DFT results

## Sr2CoNiGe2N [No. 8], double counting: fixed, bands: r2scan, kelvin: 600, wavelength: 5000
r²SCAN+DMFT at 600 K with no U on the anions and a fixed double counting results
paramagnetic gap from the DMFT optics calculation: 0.0 eV
reflectance at a wavelength of 5000 nm from dynamical mean-field theory: 86 %
α_DMFT(λ = 5000 nm): 27.5 per μm
conductivity spectral weight from 0 to 0.5 eV in DMFT, normalised to its band-theory value: 95 %
DMFT solar absorptance of a flat surface: 47.9 %
DMFT-calculated visible light transmission (VLT) through a 10 nm metal layer: 40 %